r2SCAN+rVV10 predicts that INi₂Y₂ (#187) has a volume of the unit cell (Z = 1) of 113.6 Å³. r2SCAN-L predicts that LaZnAl2Si (I4mm) has a volume of the unit cell of 192.5 Å³ and a number of atoms in the cell of 10. DFT (PBEsol) gives InAl4P5 (R3m) a volume of the unit cell (hexagonal axes) of 641.6 Å³, a number of formula units Z of 3 and a volume per atom of 21.39 Å³. r2SCAN meta-GGA predicts that As₄Ga₂MgSi (#121) has a volume of the unit cell of 369.8 Å³, a number of atoms in the cell of 16 and a volume per atom of 23.11 Å³. BEEF-vdW predicts that TiMoAl2 (Imm2) has a volume of the unit cell (8 atoms) of 125.7 Å³. PET-OMAD-S (machine-learned potential) predicts that Sc₃Zn₅ (#65) has a volume of the unit cell (16 atoms) of 270.8 Å³ and a volume per atom of 16.92 Å³. r2SCAN+rVV10 gives In4GaBi2 (Cmmm) a volume of the unit cell (Z = 2) of 386.8 Å³ and a volume per atom of 27.63 Å³. r2SCAN+rVV10 gives B₂Cs₂O₁₃S₃ (#14) a volume of the unit cell (80 atoms) of 1166 Å³ and a volume per atom of 14.57 Å³. r2SCAN+rVV10 predicts that Hf₃S₃Se₂Te (#36) has a volume of the unit cell (Z = 4) of 925.2 Å³ and a volume per atom of 25.70 Å³. DFT (PBE) gives Cu₂Ge₂Np (#139) a volume of the unit cell (Z = 2) of 172.2 Å³. SOGGA11-X predicts that tetragonal lanthanum vanadate (#141) has a volume of the unit cell (Z = 4) of 367.1 Å³. r2SCAN meta-GGA predicts that BaBe₂Cl₈Mg (#148) has a volume of the unit cell (hexagonal axes, Z = 3) of 794.5 Å³. r2SCAN+rVV10 gives Cs₂Se₃Si (#12) a volume of the unit cell (24 atoms) of 870.0 Å³. r2SCAN meta-GGA gives C₆HfTi₅ (#12) a volume of the unit cell (Z = 2) of 253.2 Å³. MACE-MPA-0 (machine-learned potential) gives Al₂Ga₃P₃Sb₂ (#160) a volume of the unit cell (hexagonal axes, 30 atoms) of 723.0 Å³. r2SCAN meta-GGA gives CoNi2Sn4 (C2/m) a volume of the unit cell of 246.8 Å³, a number of formula units Z of 2 and a volume per atom of 17.63 Å³. r2SCAN+U predicts that Li2NiFeO4 (C2/c) has a volume of the unit cell (32 atoms) of 280.0 Å³. r2SCAN+U gives Li2Fe2MoO5 (P-1) a volume of the unit cell (Z = 2) of 194.4 Å³. r2SCAN+rVV10 predicts that HfZrSnTe6 (P3m1) has a volume of the unit cell of 284.9 Å³ and a number of formula units Z of 1. DFT (PBE) predicts that Ge₃PbSi₂ (#44) has a volume of the unit cell of 303.8 Å³ and a number of atoms in the cell of 12. r2SCAN meta-GGA gives GaNi₃Ti₄ (#166) a volume of the unit cell (hexagonal axes, Z = 3) of 335.8 Å³ and a volume per atom of 13.99 Å³. r2SCAN+rVV10 predicts that Ge₄KNi₄Sc₁₆Te₁₆ (#10) has a volume of the unit cell of 1040 Å³, a number of atoms in the cell of 41 and a volume per atom of 25.36 Å³. TM predicts that cadmium germanium nitride (#122) has a volume of the unit cell (16 atoms) of 209.4 Å³. MACE-MPA-0 (machine-learned potential) gives BaGa₅Ir₂ (#12) a volume of the unit cell of 335.6 Å³, a number of formula units Z of 2 and a volume per atom of 20.97 Å³.